Computed values

* BaZn2In2 intermetallic [No. 129]: r2SCAN meta-GGA reflectance (450 nm) 57 %, reflectance (550 nm) 53 %, reflectance (633 nm) 56 %, reflectance (650 nm) 55 %
* Ca2MgPt2Al3 [Cm]: r2SCAN meta-GGA reflectance (450 nm) 46 %, reflectance (550 nm) 48 %, reflectance (633 nm) 61 %, reflectance (650 nm) 63 %
* Ca5Mg6 intermetallic [No. 12]: r2SCAN meta-GGA reflectance (450 nm) 67 %, reflectance (550 nm) 74 %, reflectance (633 nm) 76 %, reflectance (650 nm) 77 %
* RuAl14 [P42/mnm]: r2SCAN meta-GGA reflectance (450 nm) 79 %, reflectance (550 nm) 80 %, reflectance (633 nm) 81 %, reflectance (650 nm) 81 %
* La2Pd5Cu2In intermetallic [No. 127]: r2SCAN meta-GGA reflectance (450 nm) 51 %, reflectance (550 nm) 54 %, reflectance (633 nm) 55 %, reflectance (650 nm) 56 %
* Fe7Co [Pmmm]: r2SCAN meta-GGA reflectance (450 nm) 51 %, reflectance (550 nm) 52 %, reflectance (633 nm) 54 %, reflectance (650 nm) 55 %
* Ti3AlC4 (titanium aluminum carbide) [No. 221]: r2SCAN meta-GGA reflectance (450 nm) 48 %, reflectance (550 nm) 46 %, reflectance (633 nm) 49 %, reflectance (650 nm) 49 %
* ZrPdCu2 intermetallic [No. 59]: r2SCAN meta-GGA reflectance (450 nm) 52 %, reflectance (550 nm) 51 %, reflectance (633 nm) 51 %, reflectance (650 nm) 52 %